Simulation summary

Task: estimate the r2SCAN result for AuScO2 (R-3m).
Answer: heat capacity at 50 K and constant volume 20.8 J/(mol K), heat capacity at 100 K and constant volume 38.0 J/(mol K), heat capacity at 200 K and constant volume 65.2 J/(mol K), heat capacity at 298 K and constant volume 80.0 J/(mol K), heat capacity at 600 K and constant volume 94.0 J/(mol K) and heat capacity at 1000 K and constant volume 97.6 J/(mol K)

Q: What does r2SCAN give for Y3Mg3IrCuAg (P-6)?
A: The energy above the convex hull is 0.0 meV per atom, the E_coh is 3.92 eV per atom, the D(EF) is 0.90 per eV per atom, the unrenormalized Sommerfeld coefficient γ0 is 18.99 mJ/(mol K²), the crystal density is 5.93 g/cm^3 and the E_form (SOC) is -0.426 eV per atom.

Task: estimate the r2SCAN result for Hf2MnCo (Fm-3m).
Answer: energy above the convex hull 85 meV per atom, E_coh 5.36 eV per atom, D(EF) 0.35 per eV per atom, unrenormalized Sommerfeld coefficient γ0 3.28 mJ/(mol K²), crystal density 12.58 g/cm^3 and E_form (SOC) -0.205 eV per atom

Q: What does PBEsol give for Li4Al4Si3Ge (P-43m)?
A: The average linear thermal expansion coefficient at 300 K is 11.87 ×10⁻⁶ K⁻¹, the Grüneisen coefficient at a temperature of 300 K is 1.129, the molar heat capacity at constant pressure and 300 K is 257.6 J/(mol K) and the entropy at 298.15 K is 255.8 J/(mol K).

Task: estimate the PBEsol+DMFT result for ZrFeCo (Imma).
Answer: γel 23.718 mJ/(mol K²)

Task: estimate the PBEsol+DMFT result for TiVS4 (I4_1md).
Answer: γel 12.282 mJ/(mol K²)

Task: estimate the r²SCAN+rVV10 result for stannite Cu2HgSiTe4 (I-42m).
Answer: lattice vibrational entropy at 50 K 63.2 J/(mol K), lattice vibrational entropy at 100 K 144.8 J/(mol K), lattice vibrational entropy at 200 K 258.4 J/(mol K), lattice vibrational entropy at 298 K 332.8 J/(mol K), lattice vibrational entropy at 600 K 468.8 J/(mol K) and lattice vibrational entropy at 1000 K 569.6 J/(mol K)

Task: estimate the PBEsol+DMFT result for Co2N (Pnnm).
Answer: γel 14.547 mJ/(mol K²)